m-ZrO2, interstitial H atom paired with Mg at the Zr position (H_{i}–Mg_{Zr})
functional: PBE0
transition level above valence band (-1/-3): 4.95 eV

Ta2Ni2GeSi (space group Pmc2_1)
functional: vdW-DF2
formation energy: -0.31 eV/atom

Sr2CaAl2As2P2 (space group C2/c), start: r²SCAN
functional: GW (G0W0 from r²SCAN)
computed band gap: 2.35 eV

HoSF (space group P4/nmm)
functional: r²SCAN + SOC
undoped Seebeck coefficient (900 K): -442 μV/K

Heusler ScAu2In, (100) surface plane, top layer 2 Au, then ScIn and, on the other side, top layer ScIn, then 2 Au
functional: r2SCAN
mean surface energy: 1.31 J/m²
mean tensile surface stress averaged over directions: 1.4 N/m

LuCr4Al8 (space group I4/mmm)
functional: r2SCAN
mean field temperature: 2770 K
Curie Weiss temperature: -1530 K
magnon bandwidth: 602 meV

Cs4Ag2BiSb (space group Amm2)
functional: r²SCAN+rVV10
field gradient Vzz (Sb): -10.9 ×10²¹ V/m²
field gradient's asymmetry (Sb): 0.89
quadrupole coupling size (Sb): 143 MHz
highest NQR line (Sb): 38.6 MHz

MoO3 (space group P6_3), at T = 300 K
functional: r2SCAN
lattice thermal conductivity (a): 7.6 W/(m K)
lattice thermal conductivity (b): 7.6 W/(m K)
lattice thermal conductivity (c): 8.7 W/(m K)

Sr4Ca5La (space group P4/mmm)
functional: r2SCAN
energy above hull: 43 meV/atom
cohesive energy: 2.12 eV/atom
density: 2.39 g/cm³

PdGeS3 (space group Cmc2_1)
functional: HSE06
computed band gap: 1.68 eV

Y6RhO12 (space group R-3)
functional: r2SCAN
electron density of states mass: 13 m_e
effective density of conduction states at 300 K: 1.2e+21 per cm³
distance to the next conduction band of its spin: 0.00 eV
hole mass: 8.2 m_e
hole density of states mass: 16 m_e
effective density of valence states at 300 K: 1.6e+21 per cm³

La17Al4V9N33 (space group F-43m)
functional: HSE06
computed band gap: 0.00 eV

Be2ZnSe3 (space group Cc)
functional: HSEsol
computed band gap: 3.42 eV

CaCoRuO6 (space group P312)
functional: r²SCAN+U
shear modulus: 49.3 GPa
Young's modulus: 129 GPa
Poisson ratio: 0.31
density: 4.60 g/cm³
hydrostatic bulk modulus: 101 GPa
universal anisotropy index: 1.1

Cu3P2Se8 (space group P-3m1)
functional: r²SCAN+rVV10
energy above hull: 71 meV/atom
cohesive energy: 3.23 eV/atom
density: 4.71 g/cm³

Hg(OH)F (space group P2_12_12_1)
functional: r2SCAN
computed Kane energy of the transition across the least direct gap: 0.07 eV